Calculated properties

With DFT-r2SCAN, we obtain for the Pd-Cu-Ag compound Pd4CuAg (space group P4/mmm, tetragonal) an unscreened free-carrier plasma energy ħω_p of 5.81 eV, a smallest principal Drude plasma energy ħω_p of 5.04 eV, a plasmonic quality factor −ε_1/ε_2 at 633 nm of 0.62, a solar absorptance of an opaque sample of 31 %, a daylight transmission at 10 nm thickness of 27 % and an energy width ΔE of the hyperbolic window of 0.00 eV.